First-principles data

A-type Ce₂O₃ by optB88-vdW -> magnetic moment per atom 0.40 μB/atom
LaPd₄In₃ [R-3m] by r2SCAN meta-GGA -> width of the hyperbolic frequency range 0.00 eV, mean ε2 over 800–2500 nm (interband only, no Drude term) 33
Sm2(SeO3)3 [P-1] by r2SCAN meta-GGA (remark: 4f levels left out) -> energy above the hull (EAH) 0.0 meV/atom, mass density 5.34 g/cm3
YSc₄Ru₅ [P4/mmm] by r2SCAN meta-GGA -> intraband plasma frequency 6.69 eV, r.m.s. Fermi speed 6.14 ×10⁵ m/s, product of electrical resistivity ρ and carrier mean free path λ 7.51 ×10⁻¹⁶ Ω m², plasma frequency along the direction where it is lowest 5.95 eV, largest principal value of ωp 7.02 eV, ρλ along the most favorable axis 6.91 ×10⁻¹⁶ Ω m²
Zn₂Cd₂S₂SeTe [Amm2] by DFT (PBEsol) -> mean atomic volume 24.8 A^3/atom
RbIO₃ [R3m] by r2SCAN meta-GGA (remark: signs depend on the cell's orientation) -> second harmonic generation (SHG) coefficient d31 6.78 pm/V, second harmonic generation (SHG) coefficient d33 6.69 pm/V, second harmonic generation (SHG) coefficient d22 -4.10 pm/V
LaCa4Mg [P4/mmm], on the lattice of SrCa4Mg by DFT-LDA -> DOS near EF (about ±0.2 eV) 1.786 states/eV per atom
Ba₃Bi₅ [Fdd2] by r²SCAN+rVV10 -> 5p orbital population per Ba atom (occupied states) 6.0, barycentre of the filled part of the Ba 5p band referenced to the Fermi energy -14.12 eV, 6s orbital population per Bi atom (occupied states) 1.9, barycentre of the filled part of the Bi 6s band referenced to the Fermi energy -10.70 eV, 6p orbital population per Bi atom (occupied states) 3.9, barycentre of the filled part of the Bi 6p band referenced to the Fermi energy -2.26 eV
CaPdGa₃ [I4mm] by r2SCAN meta-GGA -> volume-normalised absorption cross-section of a small spherical particle in water over 400–700 nm 22 μm²/μm³, volume-normalised absorption cross-section of a small spherical particle in water over 700–1350 nm 4.0 μm²/μm³
CsB₃O₅ [P2₁2₁2₁] by r2SCAN meta-GGA -> phonon cutoff frequency 1533 cm⁻¹, highest LO phonon frequency at Γ 1533 cm⁻¹, average phonon wavenumber 625 cm⁻¹, first-moment Debye temperature 1200 K, widest phononic band gap 141 cm⁻¹, vibrational energy at 0 K 116.3 meV/atom
akimotoite (MgSiO3) [R-3], -1.5% uniaxial strain along [1-100] by r2SCAN meta-GGA -> calculated min. direct gap 7.320 eV [measured: unstrained MgSiO3 (enstatite, Pbca): band gap = 8.8 eV (300 K, normal-incidence specular reflectance)]
TiNb2Ru3 [P-3m1] by HISS -> DOS near EF (about ±0.2 eV) 0.565 states/eV per atom